{"formula": "olivine-type calcium thiosilicate", "case": "at 300 K", "xc": "r2SCAN meta-GGA", "median heat-carrier MFP [nm]": 40, "κ-weighted median phonon speed [km s⁻¹]": 2.6, "median relaxation time τ of the heat carriers [ps]": 13}
{"formula": "MnRhTiSe4", "sg": "Cm", "case": "at 300 K", "xc": "r2SCAN meta-GGA", "median heat-carrier MFP [nm]": 11, "κ-weighted median phonon speed [km s⁻¹]": 2.1, "median relaxation time τ of the heat carriers [ps]": 4.7}
{"formula": "LiMgO4V", "sg": "Cmcm, orthorhombic", "case": "at 300 K", "xc": "r2SCAN meta-GGA", "median heat-carrier MFP [nm]": 22, "κ-weighted median phonon speed [km s⁻¹]": 3.9, "median relaxation time τ of the heat carriers [ps]": 5.1}
{"formula": "B2BaMgO5", "sg": "P21/c, monoclinic", "case": "at 300 K", "xc": "r2SCAN meta-GGA", "median heat-carrier MFP [nm]": 21, "κ-weighted median phonon speed [km s⁻¹]": 2.4, "median relaxation time τ of the heat carriers [ps]": 7.0}
{"formula": "Hf2Pt4Sb4Ti", "sg": "I-42m, tetragonal", "case": "at 300 K", "xc": "r2SCAN meta-GGA", "median heat-carrier MFP [nm]": 110, "κ-weighted median phonon speed [km s⁻¹]": 2.1, "median relaxation time τ of the heat carriers [ps]": 45}
{"formula": "Ba2GdInSe5", "sg": "Cmc21, orthorhombic", "case": "at 600 K", "xc": "r²SCAN+rVV10", "median heat-carrier MFP [nm]": 11, "κ-weighted median phonon speed [km s⁻¹]": 1.6, "median relaxation time τ of the heat carriers [ps]": 6.4}
{"formula": "Ge4Ti5", "sg": "Pnma, orthorhombic", "case": "at 600 K", "xc": "r2SCAN meta-GGA", "median heat-carrier MFP [nm]": 18, "κ-weighted median phonon speed [km s⁻¹]": 3.3, "median relaxation time τ of the heat carriers [ps]": 5.0}
{"formula": "As2CuGa3Te2", "sg": "P-4m2, tetragonal", "case": "at 600 K", "xc": "r²SCAN+rVV10", "median heat-carrier MFP [nm]": 41, "κ-weighted median phonon speed [km s⁻¹]": 2.1, "median relaxation time τ of the heat carriers [ps]": 21}